| compound | space group | theory | result |
|---|---|---|---|
| monoclinic Sc3MgN | Cm | r2SCAN | average volume of scandium atoms by Bader partitioning 17.9 Å³ |
| La2Cu5Zn | Cmcm | r2SCAN | average volume of lanthanum atoms by Bader partitioning 22.2 Å³; average volume of copper atoms by Bader partitioning 16.6 Å³; average volume of zinc atoms by Bader partitioning 21.4 Å³ |
| NiCr3P6Te2O24 | P1 | r2SCAN+U | average volume of nickel atoms by Bader partitioning 8.9 Å³; average volume of chromium atoms by Bader partitioning 7.7 Å³; average volume of phosphorus atoms by Bader partitioning 2.9 Å³; average volume of tellurium atoms by Bader partitioning 20.0 Å³; average volume of oxygen atoms by Bader partitioning 15.0 Å³ |
| cubic HfMnCo2 | Fm-3m | r2SCAN | average volume of hafnium atoms by Bader partitioning 12.8 Å³; average volume of manganese atoms by Bader partitioning 12.3 Å³; average volume of cobalt atoms by Bader partitioning 14.9 Å³ |
| monoclinic TlNpSnSe3 | P2_1/m | r2SCAN+rVV10 | average volume of thallium atoms by Bader partitioning 32.2 Å³; average volume of neptunium atoms by Bader partitioning 21.9 Å³; average volume of tin atoms by Bader partitioning 25.4 Å³; average volume of selenium atoms by Bader partitioning 34.2 Å³ |
| monoclinic Tl2BaFe3F12 | C2/m | r2SCAN+U | average volume of thallium atoms by Bader partitioning 32.4 Å³; average volume of barium atoms by Bader partitioning 22.3 Å³; average volume of iron atoms by Bader partitioning 8.1 Å³; average volume of fluorine atoms by Bader partitioning 14.9 Å³ |
| Sr4PdAu2 | Cm | r2SCAN | average volume of strontium atoms by Bader partitioning 24.9 Å³; average volume of palladium atoms by Bader partitioning 42.4 Å³; average volume of gold atoms by Bader partitioning 43.2 Å³ |
| tetragonal Sr2Ir4GeSb3 | P-4m2 | r2SCAN | average volume of strontium atoms by Bader partitioning 17.8 Å³; average volume of iridium atoms by Bader partitioning 24.3 Å³; average volume of germanium atoms by Bader partitioning 16.6 Å³; average volume of antimony atoms by Bader partitioning 20.9 Å³ |
| EuSi6 | Cmcm | r2SCAN | average volume of europium atoms by Bader partitioning 19.8 Å³; average volume of silicon atoms by Bader partitioning 18.7 Å³ |
| MgZrIr4Zn2 | P4/mmm | r2SCAN | average volume of magnesium atoms by Bader partitioning 4.7 Å³; average volume of zirconium atoms by Bader partitioning 11.2 Å³; average volume of iridium atoms by Bader partitioning 20.5 Å³; average volume of zinc atoms by Bader partitioning 10.5 Å³ |
| trigonal cesium hexafluorostannate (Cs2SnF6) | P-3m1 | r2SCAN | average volume of cesium atoms by Bader partitioning 33.6 Å³; average volume of tin atoms by Bader partitioning 9.3 Å³; average volume of fluorine atoms by Bader partitioning 16.1 Å³ |
| monoclinic CuMn2F9 | C2/m | r2SCAN+U | average volume of copper atoms by Bader partitioning 8.4 Å³; average volume of manganese atoms by Bader partitioning 6.8 Å³; average volume of fluorine atoms by Bader partitioning 14.6 Å³ |